Simulation summary

Calculations on Br2Cl6Tl3W (P-1, No. 2) with r²SCAN+U+rVV10 yield a m_e* at 17° from the ab-plane normal of 0.83 m_0, an effective electron mass at 19° to the [1−10] direction of 1.7 m_0 and an effective electron mass at 15° to the [110] direction of 3.2 m_0.